First-principles data

| Compound | Symmetry | Theory | Unit cell volume (Z = 2) [Å³] |
|---|---|---|---|
| Ti2Ge | P6_3/mmc, no. 194 | r²SCAN | 93.72 |